1. Fe$_3$Pd$_3$Pt$_2$ [Pmmm]: r2SCAN mean Bader charge (Fe) 0.78 e, mean Bader charge (Pd) -0.28 e, mean Bader charge (Pt) -0.75 e
2. WSi2N4 [P63/mmc]: HSE06 calculated least direct gap 2.99 eV, calculated band gap with spin-orbit coupling 2.56 eV